Simulation summary

Within r2SCAN, BaCaZn2Ge2 [P-3m1] is found to have a unit cell volume of 146.2 Å³, a number of formula units Z of 1 and a volume per atom of 24.37 Å³.
MoCr3Si4 [R3, no. 146] was studied in MACE-MPA-0 (machine-learned potential), where its unit cell volume (hexagonal axes) equals 317.2 Å³ and its number of formula units Z equals 3.
PdAu4 [Immm, no. 71] was studied in EAM (force field), where its volume of the conventional unit cell (Z = 2) equals 165.2 Å³ and its volume per atom equals 16.52 Å³.
CaAu3BiF2 [P21/m] was studied in r2SCAN, where its cell volume (70 atoms) equals 1336 Å³.
AsSeI [C2/m, no. 12] was studied in rVV10, where its volume of the unit cell (Z = 4) equals 369.2 Å³ and its volume per atom equals 30.77 Å³.
Ca12Cr11TaO48 [C222, no. 21] was studied in r2SCAN+U, where its volume of the unit cell equals 1986 Å³, its number of atoms in the cell equals 144 and its volume per atom equals 13.79 Å³.
Cu2Al3 [P-3m1, no. 164] was studied in PBEsol, where its volume of the conventional unit cell (5 atoms) equals 72.66 Å³.
Within EAM (force field), Fe3Co2PdNi6 [Pmm2, no. 25] is found to have a unit cell volume (12 atoms) of 138.1 Å³.
wurtzite zinc telluride was studied in PBE, where its unit cell volume equals 118.1 Å³ and its number of formula units Z equals 2.
UZnGe2 [P4/mmm] was studied in r2SCAN, where its conventional cell volume equals 76.04 Å³ and its number of formula units Z equals 1.
stannite CZGSe was studied in PBE, where its unit cell volume (Z = 2) equals 362.3 Å³.
HfZrN2 [P-6m2, no. 187] was studied in PBE, where its unit cell volume (4 atoms) equals 47.67 Å³.
Within WC, BaRh2Ge2 [I4/mmm, no. 139] is found to have a unit-cell volume (Z = 2) of 205.9 Å³ and a volume per atom of 20.59 Å³.
HfPd2 [Fmmm] was studied in r2SCAN, where its volume of the unit cell equals 202.0 Å³ and its number of formula units Z equals 4.
Within r2SCAN+rVV10, rhombohedral germanium monoselenide [R3m, no. 160] is found to have a unit cell volume (hexagonal axes) of 137.6 Å³ and a number of formula units Z of 3.
Within HSE06, Lu2HgF8 [C2/m] is found to have a volume of the unit cell of 277.6 Å³ and a number of formula units Z of 2.